DFT (LDA) predicts that Mg3TeSe2 [Immm] (-1% biaxial strain in the (010) plane) has a computed smallest direct gap of 0.771 eV.

B3PW91 gives LiScO2 [I4_1/amd, no. 141] a computed smallest direct gap of 5.967 eV.

hybrid DFT (HSE06) gives CaAlCuS3 [Cmcm, no. 63] a computed smallest direct gap of 2.289 eV.

hybrid DFT (HSE06) predicts that BaCaGeS4 [P21/m] (-2% uniaxial strain along [100]) has a computed smallest direct gap of 3.774 eV.

hybrid DFT (HSE06) predicts that MgZn7S5Se3 [P3m1] has a computed smallest direct gap of 2.687 eV.

DFT (LDA) predicts that HgZn3Se4 [P3m1, no. 156] (on the lattice of HgZn3S4) has a computed smallest direct gap of 0.591 eV.

PBE0-1/3 gives Lu3O4Br [P4/mmm, no. 123] a computed smallest direct gap of 4.514 eV.

hybrid DFT (HSE06) gives SrCaMgPAs [Cmc2_1, no. 36] (+3.6% biaxial strain in the (100) plane) a computed smallest direct gap of 1.859 eV, an energy relative to the unstrained cell of 17.29 meV/atom and a mean in-plane stress, positive in tension of 2.932 GPa.